First-principles data

monoclinic BiKGeS4 [P21/c, No. 14] by r²SCAN+rVV10 shifted to the HSE06 gap => computed absorption onset relative to the band gap 0.33 eV, direct absorption onset at α = 10 μm⁻¹ 3.41 eV, absorption coefficient at 589 nm from direct transitions 0.00 per μm, η_max of an ideal 0.5 μm thick solar cell (direct transitions only) 5.9 %